Simulation summary

With r2SCAN, we obtain for LaPr3Co8As8 (P4/mmm) (remark: 4f moments left out; the magnetic order is undecided) a net magnetic moment of 0.00 μB/formula unit.

With HSE06, we obtain for Al10Si15O44 (P1) a net magnetic moment of 0.00 μB/formula unit.

Calculations on Cs4Al3F13 (P4/mmm) with r2SCAN yield a net magnetic moment of 0.00 μB/formula unit.

With r2SCAN, we obtain for YOs2B2 (I4/mmm) a net magnetic moment of 0.00 μB/formula unit.

Calculations on Lu2N (P63/mmc) with r2SCAN (remark: the magnetic order is undecided) yield a net magnetic moment of 0.13 μB/formula unit.

With PBEsol, we obtain for V3B8 (P6/mmm) a net magnetic moment of 0.00 μB/formula unit.

With WC, we obtain for Ti2FeIr2PdAl2 (P-4m2) (remark: another spin order may be lower) a net magnetic moment of 0.58 μB/formula unit.

Calculations on LiCa2Zn (Amm2) with r2SCAN yield a net magnetic moment of 0.00 μB/formula unit.

With LDA, we obtain for MnNiP (P-62m) (remark: other calculations of this phase find no net moment) a net magnetic moment of 2.46 μB/formula unit.

With PBE, we obtain for Sr3BiO (Pm-3m) a net magnetic moment of 0.00 μB/formula unit.

Calculations on Lu6Y6Ni2CuGa3Ge6 (Pm) with r2SCAN (remark: the magnetic order is undecided) yield a net magnetic moment of 1.27 μB/formula unit.

With AM05+SOC, we obtain for Ba3FeNb2O9 (P-3m1) (remark: other calculations of this phase find no net moment) a net magnetic moment of 1.03 μB/formula unit.

With r2SCAN, we obtain for NaSbBr2F2 (P1) a net magnetic moment of 0.00 μB/formula unit.

With r2SCAN+rVV10, we obtain for Sc6Mg5Hg (Cmmm) (remark: the magnetic order is undecided) a net magnetic moment of 1.13 μB/formula unit.

Calculations on BaLu2ThO6 (Pmn21) with HSE06 yield a net magnetic moment of 0.00 μB/formula unit.

Calculations on Tl2Ag2HfSe4 (P42/nnm) with r2SCAN+rVV10 yield a net magnetic moment of 0.00 μB/formula unit.

Calculations on Li2SiF6 (P-31m) with r2SCAN yield a net magnetic moment of 0.00 μB/formula unit.

With PBEsol, we obtain for BaFe4B4 (P42/n) a net magnetic moment of 0.00 μB/formula unit.

With r2SCAN+rVV10, we obtain for WTe3O12 (R-3) a net magnetic moment of 0.00 μB/formula unit.

With HSE06, we obtain for ZrGeO4 (I41/a) a net magnetic moment of 0.00 μB/formula unit.

With r2SCAN, we obtain for BaAg2O2 (I41/amd) a net magnetic moment of 0.00 μB/formula unit.

Calculations on SbOCl (P21/m) with r2SCAN+D4 yield a net magnetic moment of 0.00 μB/formula unit.

With PBEsol, we obtain for L12 CrNi3 (Pm-3m) a net magnetic moment of 2.14 μB/formula unit.

With r2SCAN, we obtain for MnPt2Al (Fm-3m) (remark: other calculations of this phase find no net moment) a net magnetic moment of 4.47 μB/formula unit.

Calculations on Lu3Os3Ga8Sb (Pm-3m) with r2SCAN yield a net magnetic moment of 0.00 μB/formula unit.

With r2SCAN+U+rVV10, we obtain for FeIBr (P-1) a net magnetic moment of 0.00 μB/formula unit.

With PBEsol, we obtain for Cs2RbCr3Se6 (Cm) (remark: another spin order may be lower) a net magnetic moment of 9.0 μB/formula unit.

Calculations on MnTi2SnO6 (R3) with r2SCAN (remark: another spin order may be lower) yield a net magnetic moment of 4.99 μB/formula unit.

With PBE, we obtain for Ca2EuNi3Si3 (P-62m) a net magnetic moment of 0.00 μB/formula unit.

With r2SCAN, we obtain for WSi2N4 (P21/m) a net magnetic moment of 0.00 μB/formula unit.

Calculations on Rh3Ni (Fmmm) with r2SCAN (remark: another spin order may be lower) yield a net magnetic moment of 1.75 μB/formula unit.

Calculations on NaLaPb2 (P4/mmm) with r2SCAN yield a net magnetic moment of 0.00 μB/formula unit.